DFT results

Within evGW0@r2SCAN, NiAs-type BaO (P63/mmc) (-2.4% biaxial strain in the (11-20) plane, other dimensions held) is found to have a photon energy at which the absorption coefficient reaches 10 μm⁻¹ of 5.140 eV, a reflectance at 589 nm of 11.79 %, a 589 nm refractive index of 2.046, a k (589 nm) of 0.000, a 193 nm refractive index of 2.554 and a k (193 nm) of 0.857. Experimentally, unstrained BaO (Fm-3m) has a refractive index of 1.98 (at 589 nm, made by fusion).